{"compound": "Li2CN2", "space_group": "R-3m", "method": "MS0", "cell volume V (hexagonal axes, Z = 3) [Å³]": 154.8}
{"compound": "Al4Ba2CuPt", "space_group": "Amm2, #38", "method": "r²SCAN", "volume of the conventional unit cell [Å³]": 385.6, "number of formula units Z": 2}
{"compound": "Al2N4SnZn", "space_group": "I-4, #82", "method": "GGA-PBEsol", "unit cell volume [Å³]": 189.2, "number of formula units Z": 2}
{"compound": "K4ZnAs2", "space_group": "R-3m", "method": "r²SCAN+rVV10", "volume of the conventional unit cell (hexagonal axes) [Å³]": 748.6, "number of formula units Z": 3}
{"compound": "Ga2Te5", "space_group": "I4/m, #87", "method": "PET-OMAD-S (machine-learned potential)", "unit cell volume (Z = 2) [Å³]": 420.0}
{"compound": "Hf4Ru5Si", "space_group": "R-3m, #166", "method": "r²SCAN", "volume of the unit cell (hexagonal axes) [Å³]": 479.7, "number of atoms in the cell": 30}
{"compound": "LaMn2Ge2N", "space_group": "Cmmm", "method": "GGA-PBEsol", "cell volume [Å³]": 176.1, "number of formula units Z": 2}
{"compound": "Br3Cs2F2I", "space_group": "I4mm, #107", "method": "r²SCAN", "volume of the unit cell (16 atoms) [Å³]": 561.4}
{"compound": "WO3", "space_group": "Pm-3m", "method": "WC", "volume of the conventional unit cell [Å³]": 55.47, "number of atoms in the cell": 4}
{"compound": "As4Ga5Sb", "space_group": "Imm2, #44", "method": "GGA-PBEsol", "unit cell volume [Å³]": 481.3, "number of atoms in the cell": 20, "volume per atom [Å³]": 24.07}
{"compound": "CrGeY6", "space_group": "C2/m, #12", "method": "r²SCAN", "unit cell volume (32 atoms) [Å³]": 933.8, "volume per atom [Å³]": 29.18}
{"compound": "Al3AsP2", "space_group": "Imm2, #44", "method": "GGA-PBEsol", "unit cell volume [Å³]": 255.6, "number of atoms in the cell": 12}